1. monoclinic O6 Te1 Y2 [P2₁/c], at 300 kelvin: DFT-r2SCAN median free path (heat carriers) 37 nm, median speed (heat carriers) 3.0 km/s, median lifetime (heat carriers) 9.8 ps